Calculated properties

compound; symmetry; system; method; remark; result
BeCd₄S₂Te₃; R3m; -; DFT (r2SCAN); -; harmonic average of the effective mass of holes over crystal directions 0.295 m_e
KO₂Cl; C2/c; -; DFT (r2SCAN); -; harmonic average of the effective mass of holes over crystal directions 5.848 m_e
CaGe₂Te₃; Immm; -; HLE17; -; harmonic average of the effective mass of holes over crystal directions 0.151 m_e
BaSrH₃I; C2/m; -; GLLB-SC; doubtful; harmonic average of the effective mass of holes over crystal directions 0.558 m_e
GaAl₅P₃Sb₃; Pmm2; -; DFT (r2SCAN); -; "harmonic average of the effective mass of holes over crystal directions 0.267 m_e; Hill-averaged shear modulus GH 41.49 GPa; modulus of elasticity (Hill average) 103.8 GPa; Hill-averaged Poisson ratio 0.251; empirically predicted hardness HV 6.264 GPa"
ZnHg₄Se₅; I4̄; -; hybrid DFT (HSE06); doubtful: the gap is so narrow that the bands may be inverted; harmonic average of the effective mass of holes over crystal directions 0.060 m_e
K₂Ti₄O₉; C2/m; +1.2% [010] uniaxial strain; DFT (PBEsol); -; "harmonic average of the effective mass of holes over crystal directions 4.526 m_e; strain energy per atom 1.037 meV atom⁻¹; σ (uniaxial, tension positive) 2.102 GPa"
Sr₂Ca₂Sb₂S; I4/mmm; -; DFT (r2SCAN); -; harmonic average of the effective mass of holes over crystal directions 0.405 m_e
cubic CsPbF₃; Pm3̄m; -; DFT (LDA); -; harmonic average of the effective mass of holes over crystal directions 0.273 m_e
C₁₅H₂₆O₃S; P1; -; DFT (LDA); -; harmonic average of the effective mass of holes over crystal directions 4.369 m_e
Sr₄H₅F₃; P4̄3m; -; EV93; -; harmonic average of the effective mass of holes over crystal directions 1.390 m_e
SrCdWMoO8; I-4; -; mBJ; doubtful; harmonic average of the effective mass of holes over crystal directions 2.961 m_e
ScGaO₃; R32; -; TASK; doubtful; harmonic average of the effective mass of holes over crystal directions 2.290 m_e
KNaYb2Se4; P-6m2; 1 + 1 superlattice; DFT (PBEsol); -; harmonic average of the effective mass of holes over crystal directions 0.448 m_e
LuGaF₆; R3̄; -; hybrid DFT (HSE06); doubtful; harmonic average of the effective mass of holes over crystal directions 5.392 m_e
Au2Al2Se3S; P1; -; DFT (r2SCAN); -; "harmonic average of the effective mass of holes over crystal directions 0.448 m_e; maximum zone-centre vibrational frequency of the computational cell 404.6 cm-1; E_mix (ref. AuAlS₂ and AuAlSe₂, both C2/c) 8.406 meV atom⁻¹"
Cd₄ZnS₄Se; R3m; -; DFT (r2SCAN); -; harmonic average of the effective mass of holes over crystal directions 0.354 m_e
Sr₂AlVO₆; Fm3̄m; -; DFT (PBEsol); doubtful; harmonic average of the effective mass of holes over crystal directions 1.055 m_e
Te₂Se; P6₃mc; -; TASK; doubtful; harmonic average of the effective mass of holes over crystal directions 0.356 m_e
Bi₄As₂S₃; P3̄m1; -; rVV10; -; "harmonic average of the effective mass of holes over crystal directions 0.210 m_e; Hill-averaged shear modulus GH 27.59 GPa; modulus of elasticity (Hill average) 68.65 GPa; elastic stiffness constant C11 100.2 GPa; elastic stiffness constant C12 27.58 GPa"
Mg₃HgZn₂Te₆; P3m1; -; DFT (PBEsol); -; "harmonic average of the effective mass of holes over crystal directions 0.227 m_e; Hill-averaged shear modulus GH 14.01 GPa; modulus of elasticity (Hill average) 37.69 GPa; elastic stiffness constant C11 59.66 GPa; elastic stiffness constant C12 31.53 GPa"
Ga₂AlP₂As; Pmm2; -; DFT (PBEsol); -; harmonic average of the effective mass of holes over crystal directions 0.221 m_e
Zn₂Sn₂SiO₈; C2/m; -; DFT (PBEsol); doubtful; harmonic average of the effective mass of holes over crystal directions 3.417 m_e
Ba2ScAuO6; Fm-3m; -; HLE16; doubtful; harmonic average of the effective mass of holes over crystal directions 1.690 m_e
CClN; R3m; -; rVV10; -; "harmonic average of the effective mass of holes over crystal directions 1.728 m_e; Hill-averaged shear modulus GH 5.80 GPa; modulus of elasticity (Hill average) 15.06 GPa; elastic stiffness constant C11 15.91 GPa; elastic stiffness constant C12 6.84 GPa"
TiSnPt2S8; C2/m; -; DFT (r2SCAN); -; harmonic average of the effective mass of holes over crystal directions 0.825 m_e
In2GeS; I-42d; -; hybrid DFT (HSE06); doubtful; harmonic average of the effective mass of holes over crystal directions 0.151 m_e
Rb₂NiBrCl₂I; Amm2; in the Rb₂PdBrCl₂I lattice; hybrid DFT (HSE06); doubtful; harmonic average of the effective mass of holes over crystal directions 1.867 m_e
AlB2N3; Cm; at 4.5 GPa; rev-vdW-DF2; doubtful; harmonic average of the effective mass of holes over crystal directions 1.096 m_e
BaAl₂PbO₆; R3̄; -; DFT (PBEsol); -; harmonic average of the effective mass of holes over crystal directions 1.587 m_e
BeCd₂HgSe₄; Pmm2; -; PBEsol+U; doubtful; harmonic average of the effective mass of holes over crystal directions 0.152 m_e
N; P-1; -; DFT (LDA); doubtful; harmonic average of the effective mass of holes over crystal directions 4.935 m_e